First-principles data

According to r2SCAN meta-GGA, Rh5Be7 [Immm] has an imaginary part of the dielectric constant due to interband transitions at 0.5 eV of 52, an imaginary part of the dielectric constant due to interband transitions at 0.75 eV of 35, an imaginary part of the dielectric constant due to interband transitions at 1 eV of 24, an imaginary part of the dielectric constant due to interband transitions at 1.25 eV of 20, an imaginary part of the dielectric constant due to interband transitions at 1.5 eV of 18 and an imaginary part of the dielectric constant due to interband transitions at 2 eV of 19.